Computed values

Sc₂HfTaN₄ [P6̄m2] | r2SCAN (remark: the magnetic order is undecided) | net magnetic moment 0.50 μB per formula unit
Zn2SiO4 [Pc] | r2SCAN | total magnetic moment per formula unit 0.00 μB
Ba₂HfFeO₆ [Fm3̄m] | r2SCAN (remark: other calculations of this phase find no net moment) | magnetic moment per formula unit 4.0 μB
anti-ThCr2Si2-type Er2BiO2 [I4/mmm] | TM (remark: other calculations of this phase find no net moment) | total magnetic moment 5.77 μB per formula unit